First-principles data

Crystal; Space group; Functional; Remark; Result
FeBe4Al; F-43m; r2SCAN; -; cell volume (Z = 4) 217.7 Å³
L12 AuPd3; Pm-3m; PBEsol; -; unit cell volume (4 atoms) 60.53 Å³
RbAgHfSe3; Cmcm; r2SCAN+rVV10; -; unit cell volume (Z = 4) 621.6 Å³
SrCaSTe; R3m; revTPSS; -; unit cell volume (hexagonal axes, 12 atoms) 357.8 Å³
Ag4PbMg7Ga4Se16; P1; HSEsol; -; cell volume V (Z = 1) 820.5 Å³
BiPO4; Cmmm; PBE; -; "volume of the conventional unit cell 143.2 Å³; number of formula units Z 2"
Ca2ZnTe3; P6322; HSE12; -; "volume of the unit cell 359.2 Å³; number of atoms in the cell 12; volume per atom 29.94 Å³"
Sc3As2S; C2/m; r2SCAN+SOC; -; "unit cell volume 235.0 Å³; number of atoms in the cell 12"
tetragonal SrSnO3; -; MACE-MPA-0+D3(BJ) (machine-learned potential); -; "unit cell volume 269.0 Å³; number of formula units Z 4"
Sb3Te5; Cm; r2SCAN+rVV10; -; "volume of the conventional unit cell 2622 Å³; number of atoms in the cell 80"
spinel FeCr2O4; -; PBE; -; "cell volume 590.2 Å³; number of formula units Z 8; volume per atom 10.54 Å³"
Hf2ZrC2; C2/m; r2SCAN; -; "cell volume V 303.8 Å³; number of formula units Z 4"
Mn16Si15O44(PO4); P1; r2SCAN+U; -; "volume of the unit cell 925.6 Å³; number of atoms in the cell 80; volume per atom 11.57 Å³"
In4Ga3AlN8; Pm; PBE; -; "conventional cell volume 219.2 Å³; number of atoms in the cell 16; volume per atom 13.70 Å³"
MgZr2; C2/m; PBEsol; doubtful: it relaxed to a cell whose proportions differ from the given one's by over 8%; volume of the unit cell (Z = 2) 135.9 Å³
Eu3Pd20Si6; Fm-3m; PBE+U; -; cell volume (Z = 4) 1920 Å³
Cu8GaGe2; Immm; HSE06; -; "unit cell volume 291.3 Å³; number of atoms in the cell 22"
Bi5SbAs6; Cm; SevenNet-l3i5 (machine-learned potential); -; "cell volume 720.5 Å³; number of atoms in the cell 24; volume per atom 30.02 Å³"
Mn3Pd6Bi; C2/m; r2SCAN; -; conventional cell volume (40 atoms) 635.6 Å³
Sc3Zr3FeBi2; P-62m; r2SCAN; -; "unit-cell volume (9 atoms) 201.2 Å³; volume per atom 22.36 Å³"
SrZrTiTaN4; R3m; r2SCAN; -; volume of the unit cell (hexagonal axes, Z = 3) 289.0 Å³
CdGeN2; I-42d; PBEsol; -; "volume of the unit cell 208.3 Å³; number of atoms in the cell 16"
Ti4Al3; P6/mmm; EAM (force field); doubtful: it relaxed to a cell whose proportions differ from the given one's by over 8%; "unit cell volume 117.3 Å³; number of formula units Z 1"
Ce2O2S; P-3m1; PET-OMat-S (machine-learned potential); -; "unit-cell volume (Z = 1) 92.05 Å³; volume per atom 18.41 Å³"
BaSb2B2O7; R32; r2SCAN; -; "unit cell volume (hexagonal axes, Z = 3) 496.6 Å³; volume per atom 13.80 Å³"
CsFeSbBr6; P-1; r2SCAN+rVV10; -; "unit cell volume 612.0 Å³; number of formula units Z 2; volume per atom 34.00 Å³"
In3PAs2; Imm2; PET-OMAD-S+D3(BJ) (machine-learned potential); -; unit cell volume (12 atoms) 317.2 Å³
ScInAlN3; P3m1; PBEsol; -; "unit cell volume 64.25 Å³; number of formula units Z 1"
Sr3Cd2Pb2; Immm; r2SCAN; -; unit cell volume (14 atoms) 475.3 Å³
RuGa2Al4; Cmcm; r2SCAN; -; "volume of the conventional unit cell 436.5 Å³; number of formula units Z 4"
CsRbAu2; Amm2; PBEsol; -; "conventional cell volume 291.0 Å³; number of formula units Z 2"
Ba3In2As4; C2/m; PBEsol; -; "conventional cell volume 546.3 Å³; number of atoms in the cell 18"